Simulation summary

Crystal & Symmetry & Case & Functional & Result \\
\hline
monoclinic Ba₂Ga₂Sn₃ & C2/m & - & DFT-r2SCAN & electron occupation of the 5s subshell per tin atom 1.5; occupied Sn 5s band center relative to the Fermi level -6.98 eV; electron occupation of the 5p subshell per tin atom 3.0; occupied Sn 5p band center relative to the Fermi level -2.23 eV \\
triclinic Sm(NH₂SO₃)₃·H₂O(100) surface & P1̄ & outermost layer a half-occupied layer of O, subsurface O & r²SCAN+rVV10 & surface formation energy 0.38 J/m^2 \\